Calculated properties

Within r2SCAN meta-GGA, cubic AgCoTb4 (F-43m, no. 216) is found to have a hyperbolic bandwidth of 0.00 eV, a metric chroma (C*) of 3, a color coordinate L* of 79.9, an a* (CIE 1976 L*a*b*) of 3, a b* (yellowness/blueness) of -2 and a smallest principal plasma frequency ħω_p of 1.22 eV. Within r2SCAN meta-GGA, cubic Ni4MgY (F-43m, no. 216) is found to have a hyperbolic bandwidth of 0.00 eV, a metric chroma (C*) of 11, a color coordinate L* of 82, an a* (CIE 1976 L*a*b*) of 2, a b* (yellowness/blueness) of 11 and a smallest principal plasma frequency ħω_p of 3.59 eV.